Computed values

- AlBiO$_6$Sr$_3$ in P2$_1$/c: r²SCAN VB1–VB2 splitting 0.00 eV
- Dy$_4$FNa$_5$O$_{16}$Si$_4$ in I-4: r²SCAN VB1–VB2 splitting 0.00 eV